DFT results

- CSi₅ (C2/m): MACE-MPA-0 (machine-learned potential) (remark: doubtful: it relaxed to a cell whose proportions differ from the given one's by over 8%) lowest Γ-point phonon frequency excluding acoustic modes (imaginary reported as negative) 124.2 1/cm
- gamma-Si₃N₄ (Fd3̄m): PBEsol lowest Γ-point phonon frequency excluding acoustic modes (imaginary reported as negative) 309.1 1/cm, ε_∞ (isotropic average) 5.314, zero-frequency electronic refractive index (directional average) 2.305, optical birefringence (extraordinary minus ordinary) 0.000; vs expt.: Si3N4 (amorphous): electronic permittivity 3.8, refractive index 2.013 (at 700 nm)
- GaTiZr₂ (P4/mmm): SevenNet-l3i5 (machine-learned potential) lowest Γ-point phonon frequency excluding acoustic modes (imaginary reported as negative) 104.5 1/cm
- InFeMn₂ (F4̄3m), at the lattice parameters of Mn₂FeAl: r2SCAN lowest Γ-point phonon frequency excluding acoustic modes (imaginary reported as negative) 174.1 1/cm
- NiCo₄Sc₅ (P4/mmm), uniaxial [100] strain of +2.4%: SevenNet-l3i5 (machine-learned potential) lowest Γ-point phonon frequency excluding acoustic modes (imaginary reported as negative) 45.14 1/cm
- Al₂PAsO₈ (Cmmm), [001]–[100] shear strain: +2.4%: r2SCAN lowest Γ-point phonon frequency excluding acoustic modes (imaginary reported as negative) 191.3 1/cm
- Ag4SnSb (P4/mmm), +0.5% biaxial strain in the (110) plane: PBEsol lowest Γ-point phonon frequency excluding acoustic modes (imaginary reported as negative) 45.37 1/cm
- NbLaBa₂O₆ (C2/m), uniaxial [100] strain of -2%: HSE06 lowest Γ-point phonon frequency excluding acoustic modes (imaginary reported as negative) 65.68 1/cm
- HgNaCsSe₂ (I4̄m2): PET-OMat-S (machine-learned potential) lowest Γ-point phonon frequency excluding acoustic modes (imaginary reported as negative) 34.88 1/cm
- GaAl4As5 (Imm2): r2SCAN lowest Γ-point phonon frequency excluding acoustic modes (imaginary reported as negative) 72.96 1/cm, average κ_L at 300 K 45.94 W m-1 K-1, κ_l,avg (300 K, no isotope scattering) 46.41 W m-1 K-1
- SnTaV₂ (Cmcm): r2SCAN lowest Γ-point phonon frequency excluding acoustic modes (imaginary reported as negative) 88.82 1/cm
- OsNbP (F4̄3m): r2SCAN lowest Γ-point phonon frequency excluding acoustic modes (imaginary reported as negative) 233.9 1/cm